PZO (space group P4mm) / DFT (PBE) / unit cell volume: 74.37 Å³ / number of atoms in the cell: 5
LiAuP2 (space group C2/m) / hybrid DFT (HSE06) / conventional cell volume (Z = 2): 154.2 Å³
Na4MoO5 (space group P-1) / DFT (r2SCAN) / unit cell volume: 497.6 Å³ / number of atoms in the cell: 40 / volume per atom: 12.44 Å³
ZrSi3C2Ge2 (space group Pm) / PET-OMat-S (machine-learned potential) / unit cell volume (Z = 1): 122.9 Å³
BaCd2P2 (space group P63/mmc) / DFT (r2SCAN) / unit cell volume: 257.3 Å³ / number of formula units Z: 2 / volume per atom: 25.73 Å³
cobalt digermanide (space group P42/mnm) / DFT (r2SCAN) / unit-cell volume: 99.12 Å³ / number of atoms in the cell: 6
A15 trichromium silicide / DFT (LDA) / unit cell volume: 86.36 Å³ / number of formula units Z: 2
MnFeOs2 (space group Cmcm) / DFT (r2SCAN) / conventional cell volume (Z = 4): 209.0 Å³ / volume per atom: 13.06 Å³
Ta2TiVN4 (space group P4mm) / DFT (r2SCAN) / volume of the unit cell: 79.84 Å³ / number of atoms in the cell: 8 / volume per atom: 9.980 Å³
Fe3Co2Pt (space group P-3m1) / DFT (PBE) / cell volume V (Z = 1): 75.38 Å³
mercury(II) oxide (space group F-43m) / DFT (r2SCAN) / unit-cell volume (Z = 4): 143.8 Å³
KInSb3P (space group Pnma) / DFT (r2SCAN) / volume of the conventional unit cell: 776.6 Å³ / number of formula units Z: 4